Calculated properties

When KBaP in F-43m is calculated with r2SCAN, the cell volume V is 445.3 Å³ and the number of formula units Z is 4.
We ran MS0 on NaAg2AlF6 in Fm-3m and found that its cell volume V is 500.8 Å³, its number of atoms in the cell is 40 and its volume per atom is 12.52 Å³.
We ran PBEsol on La4Co2ZnCd2 in Pm and found that its cell volume V (9 atoms) is 212.7 Å³.
When nickel monosulfide in P3̄m1 is calculated with r2SCAN+rVV10, the cell volume V is 64.08 Å³ and the number of formula units Z is 2.
When Mg₂ZnO₃ in C2/m is calculated with rigid-ion Morse (force field), the cell volume V is 224.8 Å³ and the number of atoms in the cell is 24.
When Cd4S2SeTe in P3m1 is calculated with PBEsol, the cell volume V is 222.0 Å³, the number of formula units Z is 1 and the volume per atom is 27.75 Å³.
When Al2GeTe in I-42d is calculated with HSEsol, the cell volume V is 419.8 Å³, the number of formula units Z is 4 and the volume per atom is 26.24 Å³.
When BaAg₂O₃ in Pmmn is calculated with r2SCAN, the cell volume V is 204.7 Å³, the number of formula units Z is 2 and the volume per atom is 17.06 Å³.
When SbAs₃Te₆ in P2₁/m is calculated with r2SCAN+rVV10, the cell volume V (Z = 2) is 627.8 Å³.
We ran r2SCAN+rVV10 on Al₄GeSb₂Te in I4̄2m and found that its cell volume V (16 atoms) is 445.8 Å³.
When YGaGe₂ in P4/mmm is calculated with HSE06, the cell volume V (Z = 1) is 78.41 Å³.
We ran r2SCAN+rVV10 on Zr₂O₄(CO₂) in R3̄m and found that its cell volume V (hexagonal axes) is 362.6 Å³ and its number of formula units Z is 3.
We ran PBEsol on Pb₅SSe₃Te in R3m and found that its cell volume V (hexagonal axes) is 862.6 Å³ and its number of formula units Z is 3.
When SrGa₂Sb₂ in P2/m is calculated with r2SCAN, the cell volume V is 589.8 Å³, the number of atoms in the cell is 20 and the volume per atom is 29.49 Å³.
When ZrPtBe2 in Fm-3m is calculated with r2SCAN, the cell volume V is 208.2 Å³, the number of formula units Z is 4 and the volume per atom is 13.01 Å³.
We ran PBEsol on cristobalite-type germanium oxide in P4₁2₁2 and found that its cell volume V is 176.9 Å³, its number of formula units Z is 4 and its volume per atom is 14.74 Å³.
We ran PET-OMat-S (machine-learned potential) on Ge₃Sc₂Se₃Te₃ in C2/m and found that its cell volume V is 578.3 Å³, its number of formula units Z is 2 and its volume per atom is 26.28 Å³.
When B1 sodium iodide is calculated with LDA, the cell volume V (8 atoms) is 245.1 Å³.
We ran rVV10 on Li2PtBr6 in P-31m and found that its cell volume V is 231.9 Å³, its number of atoms in the cell is 9 and its volume per atom is 25.77 Å³.
We ran optB86b-vdW on LiHf2N3 in C2/m and found that its cell volume V (24 atoms) is 271.9 Å³.
When Pd₄In₃ in R3̄ is calculated with HSE06, the cell volume V (hexagonal axes) is 721.6 Å³, the number of atoms in the cell is 42 and the volume per atom is 17.18 Å³.
When Zr₃AuZn₂ in P4mm is calculated with r2SCAN+D3(BJ)-ATM+SOC, the cell volume V is 113.1 Å³, the number of atoms in the cell is 6 and the volume per atom is 18.85 Å³.
When CoFeSe₂ in P4̄m2 is calculated with rev-vdW-DF2, the cell volume V (Z = 1) is 71.62 Å³ and the volume per atom is 17.91 Å³.
We ran r2SCAN+rVV10 on SrAs₂O₆ in P3̄1m and found that its cell volume V is 111.1 Å³ and its number of atoms in the cell is 9.
When Dy₁₂Ge₅S₂₈ in P1 is calculated with r2SCANh, the cell volume V is 959.4 Å³ and the number of atoms in the cell is 45.
When Nb8AlCo3Mo4 in Pm-3m is calculated with BEEF-vdW, the cell volume V (16 atoms) is 257.2 Å³.
We ran r2SCAN+rVV10 on Pb₄SeS₃ in Pm3̄m and found that its cell volume V is 215.4 Å³ and its number of formula units Z is 1.
When SnSiO₄ in C222₁ is calculated with MACE-MPA-0 (machine-learned potential), the cell volume V is 430.3 Å³ and the number of formula units Z is 4.
We ran PBE+U on Ca2FeAl2O6 in P1 and found that its cell volume V is 284.7 Å³, its number of atoms in the cell is 22 and its volume per atom is 12.94 Å³.
When Pd₄Zn₂GaSn in P4/mmm is calculated with PET-OMAD-S (machine-learned potential), the cell volume V (Z = 1) is 118.4 Å³.
We ran PBEsol on NiOs3Al4 in Im-3m and found that its cell volume V (Z = 2) is 209.8 Å³.
We ran PBEsol on Zr₂Mo₂SiC₃ in P6₃/mmc and found that its cell volume V is 200.0 Å³ and its number of atoms in the cell is 16.